{"compound": "MgBeZn2Se4", "space_group": "P3m1", "method": "DFT (PBEsol)", "unit-cell volume [Å³]": 175.0, "number of atoms in the cell": 8, "volume per atom [Å³]": 21.88}